| compound | symmetry | system | functional | remark | result |
|---|---|---|---|---|---|
| H3 K1 O8 S2(001) | P21/c | H termination above O (out of KO2), half a layer of S2O2, 2 O, H, O, H, O, O, S, KO (out of KO2) and H | r2SCAN | - | tensile surface stress averaged over directions 0.1 N/m |
| uranium ruthenium silicide URu2Si2 | I4/mmm | - | vdW-DF2 | - | net moment 0.46 μB/atom |
| rhodium telluride Rh2Te3 | R-3c | (01-12) facet | r2SCAN | - | surface energy 0.50 J/m2 |
| Ca6Zn5Sn intermetallic | Immm | - | r2SCAN | - | reflectance (450 nm) 55 %; reflectance (550 nm) 57 %; reflectance (633 nm) 55 %; reflectance (650 nm) 56 % |
| thallium gold bromide Tl5AuBr8 | I-4 | - | r2SCAN+rVV10 | - | mean Bader basin volume (Tl) 32.2 Å³; mean Bader basin volume (Au) 23.1 Å³; mean Bader basin volume (Br) 34.1 Å³ |
| barium aluminum nitride Ba3AlN3 | C2/m | - | HSE06 | - | computed band gap 1.78 eV |
| Ag2 Br2 Cs1 F1 | P21/m | - | r2SCAN+rVV10 | - | energy above hull 35 meV/atom; cohesive energy 3.06 eV/atom; density 5.82 g/cm³ |
| L12 Ni3Pt | Pm-3m | - | HSE06 | - | computed band gap 0.00 eV |
| Mn(H2PO4)2·2H2O(11-1) | P21/c | H termination above half a layer of O, O, H, P, H, H2O, O, half a layer of O, H, H, O, O and O, from the bulk band edges | HSE06 | - | surface ionization energy 6.60 eV |
| rubidium cerium protactinium sulfide Rb4Ce3PaS8 | R-3m | - | r2SCAN+rVV10 | - | net moment 0.31 μB/atom |
| gallium arsenate (GaAsO4) | Cmmm | - | HSE06 | - | computed band gap 2.82 eV |
| Ruddlesden-Popper SrSm2Al2O7 | - | p-type transport | r2SCAN+SOC | - | Seebeck coefficient at 600 K (doping 1e+18 per cm³) 736 μV/K; Seebeck coefficient at 600 K (doping 1e+19 per cm³) 538 μV/K; Seebeck coefficient at 600 K (doping 1e+20 per cm³) 342 μV/K; Seebeck coefficient at 600 K (doping 1e+21 per cm³) 171 μV/K |
| bismuth molybdenum fluoride BiMoF6 | R-3 | - | r2SCAN+U | - | energy of formation -2.65 eV/atom |
| Y2Ag2TeSe3 | Cm | - | r2SCAN+SOC | - | undoped conductivity over relaxation time (600 K) 8.7e-05 ×10¹⁸ per Ω m s; undoped conductivity over relaxation time (900 K) 0.0053 ×10¹⁸ per Ω m s |
| Fe4Ir intermetallic | I4/m | - | r2SCAN | - | interband ε2 (3 eV) 17; interband ε2 (5 eV) 6.8 |
| rubidium cobalt hydride RbCoH3 | P63/mmc | - | r2SCAN | - | absorption of a small sphere in water (400 to 700 nm) 4.8 μm²/μm³; absorption of a small sphere in water (700 to 1350 nm) 18 μm²/μm³ |
| scandium gallium arsenide Sc6GaAs2 | P-62m | - | r2SCAN | - | reflectance (450 nm) 36 %; reflectance (550 nm) 48 %; reflectance (633 nm) 50 %; reflectance (650 nm) 48 % |
| H1 N1 Si2 Sr6 | P21/c | - | r2SCAN+rVV10 | - | hole mass (at 5° from a) 0.75 m_e; hole mass (along b) 0.77 m_e; hole mass (at 5° from the normal to the ab plane) 0.90 m_e |
| Ag7Au intermetallic | Fm-3m | - | r2SCAN | - | shear modulus 29.3 GPa; Young's modulus 80.6 GPa; Poisson ratio 0.38; density 11.4 g/cm³; hydrostatic bulk modulus 109 GPa; universal anisotropy index 1.5 |
| potassium silver tantalum telluride K2AgTaTe4 | Fddd | - | r2SCAN+rVV10 | - | density 5.09 g/cm³; energy above competing phases -4 meV/atom; cohesive energy 3.63 eV/atom |
| O6 S1 Sr3 | Cmc21 | - | r2SCAN shifted to the HSE06 gap | - | refractive index at long wavelengths 1.68; electronic permittivity 2.81; refractive index at 589 nm 1.70; birefringence at long wavelengths 0.035; birefringence at 589 nm 0.038; Abbe number 43 |
| TiNbMo4 intermetallic | Cmmm | (100) facet, 8.9 Å film | LDA | doubtful: it includes the strain energy of another functional's geometry | surface energy 2.97 J/m2 |
| 2H-WSe2 | P63/mmc | N on Se's site next to O on Se's site | HSE06 | - | transition level above valence band (0/-1) 0.20 eV; transition level below conduction band (0/-1) 1.24 eV |
| Rh3Ni intermetallic | Pm-3m | (111) facet, 10.7 Å film | PBEsol+DMFT | - | largest lasting moment of a d shell in the paramagnet 0.434 μB; largest instantaneous moment of a d shell 1.315 μB; mass enhancement of the quasiparticles 1.575 |
| cadmium hexacyanoruthenate(II) (Cd2Ru(CN)6) | P-31m | at 300 K | r2SCAN | - | cubic forces at classical thermal displacements percent of harmonic 15 |
| FeCo3 intermetallic | P4/mmm | (100) facet, half a layer of Co termination above FeCo | r2SCAN | - | work function 4.55 eV |
| Br2 Cl1 Hf1 | Amm2 | - | rev-vdW-DF2 | - | density of states within about 0.2 eV of the Fermi level 0.478 states/eV per atom |
| Sr2As | I4/mmm | Ge substituting for As, 1 in 10 | MS1 | doubtful: it includes the strain energy of another functional's geometry | substitution energy 1.30 eV |
| yttrium iron germanide YFe6Ge6 | Cmcm | - | r2SCAN | - | mean Bader basin volume (Y) 13.9 Å³; mean Bader basin volume (Fe) 11.8 Å³; mean Bader basin volume (Ge) 16.8 Å³ |
| Si2Se3S | Cm | Se vacancy, site 2a at 0.12 0 0.35 | DD-RSH-CAM | - | transition level above valence band (0/-1) 3.41 eV; transition level below conduction band (0/-1) 0.26 eV |
| scandium zirconium iridium telluride Sc3Zr3IrTe2 | P-62m | - | r2SCAN | - | net spin moment (with spin-orbit coupling) 0.00 μB per formula unit |
| barium nickel palladium oxide Ba2NiPdO6 | P-3m1 | - | HSE06+BSE | - | energy of the lowest bright exciton 2.700 eV |